| Compound | Theory | Remark | Mass density of the insulator [g/cm^3] | Electronic contribution to the insulator's dielectric constant |
|---|---|---|---|---|
| 4H-SiC/Hf₀.₉Y₀.₁O₁.₆₇N₀.₁₉ interface | r2SCAN | a learned potential made the glass | 8.732 | 4.372 |
| amorphous Ta0.5Y0.5O1.45N0.36 on 4H-SiC | r2SCAN | a learned potential made the glass | 6.730 | 4.470 |
| GaN/Ca₀.₅Si₀.₅O₀.₉₁N₀.₃₉ interface | r2SCAN | a learned potential made the glass | 2.730 | 3.003 |
| amorphous La0.6P0.4O1.16N0.5 on 4H-SiC | r2SCAN | a learned potential made the glass | 4.95 | 3.90 |